DFT results

Sc4MgCu3 (Pmmm, no. 47) by r2SCAN → electron count per formula unit in the interstitial region 0.72
cinnabar-type HgSe, Hg self-interstitial (Hg_i), at the chemical potential limit most favorable to the defect by r2SCAN+rVV10 with HSE06 band edges (remark: further charges may be stable) → formation energy (E_F = E_g/2) 0.91 eV